Computed values

We ran r²SCAN with HSE06 band edges on the Mg(Y) defect in Gd2S3-type Y2O3 (site 4c at 0.18 0.25 0.2) and found that its unpaired electrons (charge +1) is 0.00, its unpaired electrons (charge 0) is 1 and its unpaired electrons (charge -1) is 0.00.